First-principles data

Q: What does PBE give for copper gallium sulfide (CuGaS$_2$) in P3m1, no. 156?
A: The conventional cell volume (Z = 1) is 77.97 Å³ and the volume per atom is 19.49 Å³.

Q: What does PBEsol give for Hf$_3$AgCu$_2$ intermetallic in P4/mmm, no. 123?
A: The conventional cell volume is 103.2 Å³ and the number of formula units Z is 1.

Task: estimate the r2SCAN result for Ru$_2$AgCu$_5$ intermetallic in P3m1, no. 156.
Answer: conventional cell volume (8 atoms) 103.7 Å³

Q: What does BEEF-vdW give for Au$_3$Li intermetallic in P4/mmm, no. 123?
A: The conventional cell volume is 68.91 Å³ and the number of formula units Z is 1.

Task: estimate the r2SCAN result for Zr$_3$Pt$_{12}$Al intermetallic in P4/mmm, no. 123.
Answer: conventional cell volume (Z = 1) 254.2 Å³ and volume per atom 15.89 Å³

Q: What does HISS give for hafnium titanium gallium antimonide (HfTi$_3$Ga$_4$Sb$_4$) in I4mm, no. 107?
A: The conventional cell volume is 470.3 Å³ and the number of formula units Z is 2.

Task: estimate the r2SCANh result for potassium barium copper oxide (KBa$_{16}$Cu$_{15}$O$_{24}$) in Cm, no. 8.
Answer: conventional cell volume (112 atoms) 2369 Å³

Task: estimate the r2SCAN+rVV10 result for Pb$_2$Bi$_2$O$_4$Te in C2/m, no. 12.
Answer: conventional cell volume 369.7 Å³ and number of formula units Z 2